Task: estimate the r²SCAN result for Y27GaB53 (P-6m2).
Answer: magnetic moment 0.00 μB/formula unit

Task: estimate the DFT-LDA result for RuCoNi2 (R3m) (remark: another spin order may be lower).
Answer: net moment per formula unit 1.85 μB

Q: What does r2SCAN+rVV10 give for Ba5NiBi2 (Pbam) (remark: the magnetic order is undecided)?
A: The total spin moment per formula unit is 0.81 μB.

Task: estimate the r²SCAN result for Hf5N4Te3 (P-6m2).
Answer: total magnetic moment per formula unit 0.00 μB

Q: What does r²SCAN give for NaLiNi2O3 (P212121)?
A: The net magnetisation per formula unit is 0.00 μ_B.

Task: estimate the r2SCAN+rVV10 result for SrMo2N3 (C2/m).
Answer: total magnetic moment 0.00 μB/formula unit

Task: estimate the GGA-PBE result for RbNa2AuO2 (Pnnm).
Answer: net moment per formula unit 0.00 μB

Task: estimate the r²SCAN result for W2Co2SiP (Cmcm).
Answer: net magnetic moment 0.00 μB/formula unit